Calculated properties

| compound | symmetry | case | theory | result |
|---|---|---|---|---|
| BaMg | - | (101)-oriented film, about 12 Å thick | DFT-PBEsol | density of states within about 0.2 eV of the Fermi energy 1.060 states/eV per atom |
| PbSi₃C₃Sn | Pm | +2% biaxial strain in the (001) plane, other dimensions held | DFT (LDA) | density of states within about 0.2 eV of the Fermi energy 0.264 states/eV per atom; strain energy 10.58 meV per atom; average in-plane normal stress (+ tensile, − compressive) 5.396 GPa |
| ScRu₂CoGa₄ | R-3m | (11-20) surface plane, 6.4 Å film | DFT-r2SCAN | density of states within about 0.2 eV of the Fermi energy 0.686 states/eV per atom |
| Mn₄Fe₄Pt | I4/mmm | - | MS-PBEl | density of states within about 0.2 eV of the Fermi energy 0.905 states/eV per atom; spin polarisation near the Fermi level 24.51 %; maximum local spin moment 2.301 Bohr magnetons |
| MgGa₃ | P4/mmm | - | DFT-PBEsol | density of states within about 0.2 eV of the Fermi energy 0.348 states/eV per atom; mean carrier speed at the Fermi energy 12.70 10⁵ m/s; shear modulus (VRH average) 15.18 GPa; VRH Young's modulus 41.90 GPa; C11 76.12 GPa; C12 48.47 GPa |
| In₃GaN₂As₂ | Pmm2 | - | DFT-r2SCAN | density of states within about 0.2 eV of the Fermi energy 0.126 states/eV per atom |
| MnSi₄ | Im-3m | - | DFT-r2SCAN | density of states within about 0.2 eV of the Fermi energy 0.425 states/eV per atom; spin polarisation near the Fermi level -14.54 %; maximum local spin moment 1.709 Bohr magnetons |
| La₃CoBi | I4/mcm | - | TASK | density of states within about 0.2 eV of the Fermi energy 0.508 states/eV per atom |